## AlZr4N3 in P63/mmc
DFT-r2SCAN results
calculated band gap: 0.00 eV

## Ir2 La3 Si4 in C2/m, No. 12
DFT-r2SCAN results
calculated band gap: 0.00 eV

## LaCuSi3 in I4mm
vdW-DF2 results
calculated band gap: 0.00 eV

## Ge1 Pd8 Sn2 in Immm, No. 71
DFT-HSE06 results
calculated band gap: 0.00 eV

## Nb1 Pt4 V3 in I4/mmm, No. 139
HSEsol results
calculated band gap: 0.00 eV

## Hf1 Pt1 Zn4 in P6/mmm, No. 191
MS2 results
calculated band gap: 0.00 eV

## spinel Er₂CdS₄, r2SCAN-optimized structure
r²SCANh results
remark: 4f levels left out
calculated band gap: 2.16 eV
measured: band gap = 1.8 eV (spinel)

## Ca5Al2Sb6 in Pbam
DFT-HSE06 results
calculated band gap: 0.63 eV
measured: band gap = 0.5 eV

## Cl3 K1 Mn1 in Pm3̄m, No. 221, at 1 gigapascals
DD-r²SCANH results
calculated band gap: 6.91 eV

## Ba1 Cu1 Sb1 Se3 in P2₁/m, No. 11
DFT-HSE06 results
calculated band gap: 1.37 eV

## rock-salt VO in Fm-3m
HSE06+D3 results
calculated band gap: 3.29 eV

## NbGaN2 in P3m1
DFT-PBEsol results
calculated band gap: 0.00 eV

## As3 Ba2 Pd4 Sb1 in P4̄m2, No. 115
DFT-HSE06 results
calculated band gap: 0.00 eV

## Ac1 K1 O3 Pt1 in C2/m, No. 12
DFT-HSE06 results
calculated band gap: 2.07 eV

## Cr1 La1 O6 Pu1 in P3̄1c, No. 163
DFT-HSE06 results
calculated band gap: 1.87 eV

## B4 Ta3 Ti1 in Pmm2, No. 25, -1.2% uniaxial deformation along [001]
DFT-PBEsol results
calculated band gap: 0.00 eV